Calculated properties

r2SCAN with HSE06 band edges predicts that N on S's site in antifluorite Na2S [Fm-3m] has an emission FWHM at room temperature for hole capture in charge state -1 of 0.46 eV.
r2SCAN with HSE06 band edges predicts that a C atom occupying an O lattice site in In2TeO6 [P321] (Wyckoff position 6g (0.09, 0.21, 0.22)) (remark: further charges may be stable) has an emission FWHM at room temperature for hole capture in charge state +3 of 0.64 eV.
r2SCAN with HSE06 band edges predicts that a Eu atom occupying a Ca lattice site in clinopyroxene CaMgGe2O6 has an emission FWHM at room temperature for hole capture in charge state 0 of 0.54 eV.
r2SCAN with HSE06 band edges predicts that Ga on Ti's site in baddeleyite-type TiO2 [P21/c] has an emission linewidth at room temperature for electron capture by the 0 charge state of 0.55 eV.